| formula | space group | functional | L* | a* value | colour coordinate b* | chroma in the CIE L*a*b* colour space |
|---|---|---|---|---|---|---|
| rhombohedral Ba₂Cu₃ | R3̄m | r2SCAN | 70 | 6 | 2 | 6 |
| rhombohedral NiPtTe₃ | R3̄m | r2SCAN+rVV10 | 80 | -1 | 3 | 3 |
| SrMg4In8 | I4/mmm | r2SCAN | 90 | 0.00 | -2 | 2 |
| tetragonal platinum silicide | I4/mcm | r2SCAN | 64 | -3 | -10 | 11 |
| tetragonal Ru₄Ir₅ | I4/mmm | r2SCAN | 89 | 1 | 0.00 | 1 |
| VFeRuGa | F-43m | r2SCAN | 84 | 1 | -2 | 2 |
| tetragonal NbRhPtZn | I4̄m2 | r2SCAN | 78 | -1 | -2 | 2 |
| Ba2Au5Zn5 | Pmmm | r2SCAN | 88 | -1 | 7 | 7 |
| tetragonal Pd₁₂SiBi₃ | P4/mmm | r2SCAN | 85 | -1 | 2 | 2 |
| monoclinic Zr₂NiAl | P2₁/m | r2SCAN | 77 | 2 | 0.00 | 2 |
| Ba2SrPt4Sn3 | P-4m2 | r2SCAN | 73 | 12 | 9 | 15 |
| tetragonal Ti₅PtZn₂ | I4/mmm | r2SCAN | 76 | 4 | 2 | 5 |
| Sc3RuPt2Ga3 | P-62m | r2SCAN | 73 | 2 | -3 | 3 |
| rhombohedral Mg₂Zn₃Al | R3̄m | r2SCAN | 91 | 0.00 | -1 | 1 |
| tetragonal TlCu₄Se₃ | P4/mmm | r2SCAN | 62 | 6 | -4 | 7 |
| monoclinic Cu₂AgZn₂Al₂ | C2/m | r2SCAN | 89 | -1 | 4 | 4 |